Compound, Space group, Functional, Remark, Result, measured
cubic Tm2Ti2O7, Fd-3m, DFT-r2SCAN, 4f levels left out, energy above hull 16 meV/atom; density 7.26 g/cm³, density 7010 kg/m³
rhombohedral PdSc3O6, R-3, DFT-r2SCAN, -, energy above hull 71 meV/atom; cohesive energy 6.29 eV/atom; density 4.69 g/cm³, -
monoclinic VS2Cl2, C2/m, r2SCAN+rVV10, -, energy above hull 39 meV/atom; cohesive energy 3.83 eV/atom; density 3.00 g/cm³, -
orthorhombic La3AlTe6, Cmc21, r2SCAN+rVV10, -, energy above hull 30 meV/atom; cohesive energy 4.66 eV/atom; density 5.61 g/cm³; formation energy with spin-orbit coupling -1.508 eV/atom, -
triclinic C26H32N10NiS2, P-1, r2SCAN+rVV10, -, energy above hull 226 meV/atom; cohesive energy 4.72 eV/atom; density 1.44 g/cm³, -
trigonal Ba6ZnMn2Cl6F12, P-3, r2SCAN+U, -, energy above hull 0.0 meV/atom; density 4.63 g/cm³, -
C26H22Ag2F14O4S2, P-1, r2SCAN+rVV10, -, energy above hull 276 meV/atom; cohesive energy 4.72 eV/atom; density 2.12 g/cm³, -
monoclinic CaSn5Te6, C2/m, r2SCAN+rVV10, -, energy above hull 21 meV/atom; cohesive energy 3.42 eV/atom; density 6.06 g/cm³; formation energy with spin-orbit coupling -0.522 eV/atom, -
rhombohedral CdBrCl, R3m, r2SCAN+rVV10, -, energy above hull 6 meV/atom; cohesive energy 2.61 eV/atom; density 4.72 g/cm³, -
monoclinic In3TiBr6, P21/c, r2SCAN+U+rVV10, -, energy above hull 23 meV/atom; density 4.61 g/cm³, -
monoclinic C8H2Cl2O4Zn, P21/c, r2SCAN+rVV10, -, energy above hull 252 meV/atom; cohesive energy 5.38 eV/atom; density 2.28 g/cm³, -
Ge3As2P, C2/m, r2SCAN+rVV10, -, energy above hull 1 meV/atom; cohesive energy 3.68 eV/atom; density 4.83 g/cm³, -
tetragonal CsRb2HgH5, I4/mcm, DFT-r2SCAN, -, energy above hull 0.0 meV/atom; cohesive energy 1.81 eV/atom; density 4.20 g/cm³; formation energy with spin-orbit coupling -0.232 eV/atom, -
orthorhombic SrAg2PuF8, Pmmm, DFT-r2SCAN, -, energy above hull 32 meV/atom; cohesive energy 4.55 eV/atom; density 6.27 g/cm³; formation energy with spin-orbit coupling -3.073 eV/atom, -
monoclinic C32H22CuF2N6S4, C2/m, r2SCAN+rVV10, -, energy above hull 310 meV/atom; cohesive energy 5.13 eV/atom; density 1.51 g/cm³, -
orthorhombic Cs2RbInCl6, Pmmn, r2SCAN+rVV10, -, energy above hull 28 meV/atom; cohesive energy 3.32 eV/atom; density 3.27 g/cm³, -